Simulation summary

compound  space group  case  functional  remark  result
CoV2C  R3m  -  r2SCAN-L  -  volume per atom 10.9 Å3/atom
Zn3AuAg2  R-3m  -  r2SCAN-L  -  mean density of states in a window of roughly ±0.2 eV centred on EF 0.292 states/eV per atom
RhHf2Ge  P21/m  -  r²SCAN  -  intensity reflection coefficient at 450 nm 43 %; intensity reflection coefficient at 550 nm 48 %; intensity reflection coefficient at 633 nm 50 %; intensity reflection coefficient at 650 nm 50 %
hcp Sn  -  (11-20) surface plane, 10.1-Å-thick slab  HSE03+SOC  doubtful  mean density of states in a window of roughly ±0.2 eV centred on EF 0.525 states/eV per atom
Mg2SiO4  Cmc21  O self-interstitial  r2SCAN with HSE06 band edges  -  ε(2+/0) − Ev 1.18 eV; Ec − ε(2+/0) 5.56 eV; ε(0/−) − Ev 2.44 eV; Ec − ε(0/−) 4.31 eV; ε(−/2−) − Ev 3.87 eV; Ec − ε(−/2−) 2.88 eV
Rb2VO8P2  P212121  (001) surface plane, terminated by O over O and O, from the bulk band edges  r2SCAN+U  -  valence band maximum below the vacuum level 5.49 eV
Ni3Hf2  I4/mmm  -  r²SCAN  -  number of 5d electrons per hafnium atom in filled states 3.2; centre of gravity of the occupied Hf 5d states with respect to the Fermi energy -2.71 eV; number of 3d electrons per nickel atom in filled states 8.8; centre of gravity of the occupied Ni 3d states with respect to the Fermi energy -2.12 eV
ZnPt2CaSr  Imm2  -  r²SCAN  -  color coordinate L* 71; a* (CIELAB colour) -2; CIE b* 2; CIELAB chroma C* 3
InSbS  C2/m  neutral S vacancy, S-rich growth conditions  r2SCAN+rVV10  -  formation energy before relaxation 3.03 eV; change in net magnetisation 0.0 Bohr magnetons
C21H12ClN3O  P-1  -  r2SCAN+rVV10  -  E_above_hull 326 meV/atom; E_coh 5.43 eV atom⁻¹; density 1.42 g/cm3
PaRbS3  Pm-3m  -  r2SCAN+rVV10  -  E_above_hull 0.0 meV/atom; E_coh 5.19 eV atom⁻¹; density 4.77 g/cm3; spin-orbit-corrected formation energy per atom -1.814 eV atom⁻¹
V5Mn7O16  P21/c  -  r2SCAN+U  -  net magnetic moment μ 0.00 μB per atom